According to PET-OMAD-S (machine-learned potential), Tl3RbCs2I6 in C2/m, monoclinic has a unit cell volume (24 atoms) of 1114 Å³.

At the DFT (r2SCAN) level, TaSr3As3O in Pnma, orthorhombic shows a volume of the conventional unit cell (Z = 4) of 896.6 Å³.

According to r²SCAN+SOC, Ti3Te in Pm-3n, cubic has a unit cell volume (8 atoms) of 139.1 Å³.

At the DFT (r2SCAN) level, YLuH4S4Cl2 in Pm shows a unit cell volume of 222.7 Å³ and a number of formula units Z of 1.

According to DFT (PBEsol), Pb2FeNaO6 in R3, rhombohedral (remark: doubtful) has a unit-cell volume (hexagonal axes) of 375.7 Å³, a number of formula units Z of 3 and a volume per atom of 12.52 Å³.

At the PBE+D3 level, wurtzite boron phosphide shows a unit cell volume of 46.30 Å³ and a number of atoms in the cell of 4.

According to r²SCAN+rVV10, Cd3AsI3 in Pm, monoclinic has a cell volume of 256.4 Å³, a number of atoms in the cell of 7 and a volume per atom of 36.63 Å³.

At the r²SCAN+D4 level, InTlP2Se6 in P-1, triclinic shows a unit cell volume (20 atoms) of 543.6 Å³ and a volume per atom of 27.18 Å³.

According to DFT (r2SCAN), Lu2Hf2O7 (lutetium hafnate) in C2/m, monoclinic has a unit cell volume (Z = 4) of 540.8 Å³ and a volume per atom of 12.29 Å³.

At the DFT (LDA) level, NiPt2Mo in P4/mmm, tetragonal shows a unit cell volume of 54.27 Å³, a number of atoms in the cell of 4 and a volume per atom of 13.57 Å³.

According to PET-MAD-S 1.6 (machine-learned potential), RbKBi4 in I-4m2 (remark: doubtful) has a unit cell volume of 437.1 Å³ and a number of formula units Z of 2.

According to DFT (r2SCAN), BeNa2GeSe3S in P1, triclinic has a unit cell volume of 185.2 Å³, a number of formula units Z of 1 and a volume per atom of 23.14 Å³.

According to DFT (r2SCAN), MgK2H4 in I4/mmm, tetragonal has a volume of the unit cell of 217.6 Å³ and a number of formula units Z of 2.

According to DFT (PBEsol), CuPtW in P4/nmm, tetragonal has a unit cell volume (6 atoms) of 84.01 Å³ and a volume per atom of 14.00 Å³.

At the DFT (PBEsol) level, In2S (indium(I) sulfide) in Cmcm, orthorhombic shows a volume of the unit cell (12 atoms) of 286.3 Å³.

According to DFT (PBEsol), CdSiAs2 (cadmium silicon arsenide) in Amm2, orthorhombic has a unit cell volume (Z = 8) of 782.2 Å³.

At the HSEsol level, AgCuRbFrTe2 in C2/m, monoclinic shows a unit cell volume of 808.4 Å³ and a number of atoms in the cell of 24.

At the DFT (r2SCAN) level, Co2FeGa in Fm-3m shows a volume of the unit cell of 182.5 Å³ and a number of atoms in the cell of 16.

At the DFT (PBE) level, RuSi2 in Fm-3m shows a unit cell volume (Z = 4) of 184.2 Å³ and a volume per atom of 15.35 Å³.

At the DFT (PBEsol) level, Ta2KAgS6 in Cmmm, orthorhombic shows a cell volume of 410.8 Å³ and a number of formula units Z of 2.

According to DFT (r2SCAN), Co2Mn3Ge5 in Cmmm, orthorhombic has a cell volume V of 880.8 Å³ and a number of atoms in the cell of 60.

According to DFT (r2SCAN), SnMg2SiN4 in I-42m, tetragonal has a unit-cell volume (16 atoms) of 192.9 Å³ and a volume per atom of 12.05 Å³.

At the PET-OMat-S (machine-learned potential) level, Mo2Sc2C3 in C2/m, monoclinic shows a unit cell volume of 183.2 Å³ and a number of formula units Z of 2.

At the DFT (r2SCAN) level, Ru4C in P6_3/mmc, hexagonal shows a cell volume (10 atoms) of 120.2 Å³ and a volume per atom of 12.02 Å³.